Simulation summary

According to rSCAN, orthorhombic BF5Sr in Pmn21 has an electron effective mass of 0.61 m_0.
At the r2SCAN+rVV10 level, amorphous germanium-antimony-tellurium (31 at.% Ge, 11 at.% Sb and 58 at.% Te) (remark: a learned potential made the glass) shows a mass density of 5.646 g/cc, an elastic modulus (E) of 25.200 GPa, an average coordination number of 2.838, a bond length averaged over all bonds of 2.769 Å and a formation energy E_f of 0.039 eV/atom.